First-principles data

NbMo2C2N (Amm2) was studied in PET-OMat-S (machine-learned potential), where its enthalpy of formation equals -0.44 eV/atom. WSi2 (Pnma, No. 62) ((001) biaxial strain, ε = +1.6%) was studied in HSE, where its electronic density of states near the Fermi level (within about 0.4 eV) equals 0.066 states/eV per atom, its strain energy per atom equals 10.16 meV atom⁻¹ and its mean biaxial stress (tension positive) equals 7.050 GPa. Within r²SCAN, La2AgAu3 (Imm2, No. 44) is found to have an ε2 at 0.5 eV excluding the intraband (Drude) term of 86, an ε2 at 0.75 eV excluding the intraband (Drude) term of 43, an ε2 at 1 eV excluding the intraband (Drude) term of 30, an ε2 at 1.25 eV excluding the intraband (Drude) term of 22, an ε2 at 1.5 eV excluding the intraband (Drude) term of 15 and an ε2 at 2 eV excluding the intraband (Drude) term of 12. AcBr2I (Cmcm, No. 63) was studied in r²SCAN, where its softest optical mode frequency at q = 0 (negative if unstable) equals 40.18 cm⁻¹, its ⟨ε∞⟩ equals 4.274 and its direction-averaged n(0) equals 2.067.